Compound  Symmetry  Case  Functional  Result
melilite-type Ba2ZnGe2OS6  -  electron transport  HSE06 + SOC  highest power factor over relaxation time (with a coefficient of at least 100 microvolt per K, 300 K) 2.2 ×10¹⁰ W/(m K² s); highest power factor over relaxation time (with a coefficient of at least 100 microvolt per K, 600 K) 6.2 ×10¹⁰ W/(m K² s); highest power factor over relaxation time (with a coefficient of at least 100 microvolt per K, 900 K) 16 ×10¹⁰ W/(m K² s)
trigonal SrCaMgF6  P-31c  electron transport  HSE06 + SOC  highest power factor over relaxation time (300 K) 3.0 ×10¹⁰ W/(m K² s); highest power factor over relaxation time (900 K) 17 ×10¹⁰ W/(m K² s)